Computed values

At the r2SCAN+U level, Cu5O2(PO4)2 (P-1) shows a bulk modulus B_0 of 79 GPa.